Simulation summary

HSE06 with spin–orbit coupling gives valence-band holes in InGaSb2 (space group I-42d) a S (600 K, doping 1e+18 cm⁻³) of 447 uV/K, a S (600 K, doping 1e+19 cm⁻³) of 293 uV/K and a S (600 K, doping 1e+20 cm⁻³) of 126 uV/K.
rVV10 predicts that YFe2CoC (space group P4/mmm) has a computed bandgap energy of 0.00 eV.
r2SCAN+D3 predicts that ZrCl4 (space group P2/c) has a formation energy per atom of -2.15 eV/atom. In the lab, it shows a formation enthalpy of -979.8 kJ/mol (monoclinic, 298 K).
r2SCAN+rVV10 predicts that thallium gallium telluride (space group I4/mcm) has a vibrational contribution to the free energy at 50 K of 15 meV per atom, a vibrational contribution to the free energy at 100 K of 5 meV per atom, a vibrational contribution to the free energy at 200 K of -30 meV per atom, a vibrational contribution to the free energy at 298 K of -76 meV per atom, a vibrational contribution to the free energy at 600 K of -263 meV per atom and a vibrational contribution to the free energy at 1000 K of -571 meV per atom.
r2SCAN meta-GGA predicts that Hf2N2Se(010) (space group Immm) (12.3 Å thick film) has a surface energy per unit area of 1.05 J/m².
PET-OMat-S (machine-learned potential) gives Be3Hg2ZnS6 (space group P3m1) (-3.6% biaxial strain in the (0001) plane) (remark: without LO-TO splitting) a highest phonon wavenumber at q = 0 (without LO–TO splitting) of 632 cm-1.
r2SCAN meta-GGA gives Hf3Ag2 (space group I4/mmm) a total DOS at the Fermi energy calculated with SOC of 0.91 per eV per atom.
r2SCAN meta-GGA predicts that Pd2Pt2Zn (space group Immm) has a formation energy per atom of -0.27 eV/atom.
r2SCAN meta-GGA gives PdAuF5 (space group P-1) an atomization energy per atom of 2.98 eV/atom, a density of 6.26 g/cm³ and a formation energy with SOC of -1.298 eV/atom.
r2SCAN with HSE06 band edges gives Co replacing Zn in AgZnPS4 (space group Pna21) (remark: further charges may be stable) a zero-phonon line energy E_ZPL for capture of a hole by the defect with charge -1 of 2.11 eV, a lattice relaxation energy for hole capture by the -1 charge state of 0.25 eV, an avg. phonon energy (h⁺ capture at q = -1) of 35 meV, a Huang–Rhys factor S (lower bound, hole capture, q = -1) of 7.3, a classical activation energy for non-radiative capture of a hole by the defect with charge -1 of 3.44 eV and a photoluminescence peak energy for radiative recombination of a valence-band hole with the defect in charge state -1 of 1.86 eV.
r2SCAN+rVV10 predicts that AgBiSn2Te4 (space group P2/m) has an Ag-site V_zz of 0.31 ×10²¹ V/m², an EFG asymmetry parameter η at the Ag site of 0.08, a Bi-site V_zz of -3.75 ×10²¹ V/m², an EFG asymmetry parameter η at the Bi site of 0.09, a magnitude of C_Q(Bi) of 38.2 MHz and a Bi NQR frequency ν_NQR (highest line) of 6.37 MHz.
r2SCAN meta-GGA predicts that Si(CN2)2 (space group Pn-3m) (remark: has imaginary modes; without LO-TO splitting) has a highest phonon wavenumber at q = 0 (without LO–TO splitting) of 2459 cm-1.
r2SCAN+U gives MnSe2O5 (space group C2/c) a density of 4.27 g/cm³ and an energy relative to competing phases of -18 meV per atom. Measurements on MnSe2O5 (ZnSe2O5 type, Pbcn) find a density of 4.2 g/cm³ (single crystal).
r2SCAN meta-GGA gives Ir at infinite dilution in CrB-type tungsten monoboride (remark: it replaces W) a solution enthalpy at the solid solubility limit of 1.41 eV and a volume change of 0.3 Å³ per solute atom.
r2SCAN meta-GGA predicts that ScFe2In (space group Pmma) has a computed bandgap energy of 0.00 eV.
r2SCAN+rVV10 gives C10H6Cl4CuF2N2 (space group P-1) an E_above_hull of 272 meV per atom, an atomization energy per atom of 4.77 eV/atom and a density of 2.03 g/cm³.